ScMg14In (P4/mmm) by r2SCAN → small-sphere absorption in water over the 400–700 nm range 7.9 μm²/μm³, small-sphere absorption in water over the 700–1350 nm range 1.6 μm²/μm³
HfCuGa$_5$ (No. 123) by r2SCAN → small-sphere absorption in water over the 400–700 nm range 11 μm²/μm³, small-sphere absorption in water over the 700–1350 nm range 3.2 μm²/μm³
Mg$_3$RuGa$_2$ (No. 71) by r2SCAN → small-sphere absorption in water over the 400–700 nm range 17 μm²/μm³, small-sphere absorption in water over the 700–1350 nm range 6.6 μm²/μm³
SrCa (No. 123) by r2SCAN → small-sphere absorption in water over the 400–700 nm range 84 μm²/μm³, small-sphere absorption in water over the 700–1350 nm range 6.4 μm²/μm³
RhPdSn (Pnma) by r2SCAN → small-sphere absorption in water over the 400–700 nm range 20 μm²/μm³, small-sphere absorption in water over the 700–1350 nm range 5.0 μm²/μm³
TiPtGa (No. 194) by r2SCAN → small-sphere absorption in water over the 400–700 nm range 16 μm²/μm³, small-sphere absorption in water over the 700–1350 nm range 4.6 μm²/μm³
Cu2GeTe2Se (Cmc21) by r2SCAN+rVV10 → small-sphere absorption in water over the 400–700 nm range 11 μm²/μm³, small-sphere absorption in water over the 700–1350 nm range 4.5 μm²/μm³
La4C2Br5 (Immm) by r2SCAN+rVV10 → small-sphere absorption in water over the 400–700 nm range 15 μm²/μm³, small-sphere absorption in water over the 700–1350 nm range 4.4 μm²/μm³